{"formula": "NbGa4Se8", "sg": "C2/m, #12", "xc": "DFT-r2SCAN", "conventional cell volume (26 atoms) [Å³]": 639.7}
{"formula": "Cd2Be2SeTe3", "sg": "Amm2, #38", "xc": "HISS+SOC", "conventional cell volume (16 atoms) [Å³]": 424.9}